Simulation summary

Compound  Symmetry  Theory  Elastic constant (C45) [GPa]  Elastic constant (C46) [GPa]  Elastic constant (C56) [GPa]
Sr7V4Te12O41  P-1  r2SCAN  2.9  -1.3  0.8